Q: What does r²SCAN give for cerium sulfide (Ce$_2$S$_5$) in P4$_2$/nmc, #137?
A: The E above hull is 43 meV atom⁻¹, the cohesive energy E$_c$ is 4.98 eV/atom, the density of states at the Fermi energy is 0.86 per eV per atom, the γ$_{band}$ is 14.28 mJ/(mol K²) and the mass per unit volume is 5.08 g/cm3.

Task: estimate the r²SCAN result for Ag$_2$In$_2$GeO$_6$ in C2/m, #12.
Answer: vibrational entropy S$_{vib}$ at T = 50 K 33 J/(mol K), vibrational entropy S$_{vib}$ at T = 100 K 84 J/(mol K), vibrational entropy S$_{vib}$ at T = 200 K 178 J/(mol K), vibrational entropy S$_{vib}$ at T = 298 K 256 J/(mol K), vibrational entropy S$_{vib}$ at T = 600 K 425 J/(mol K) and vibrational entropy S$_{vib}$ at T = 1000 K 559 J/(mol K)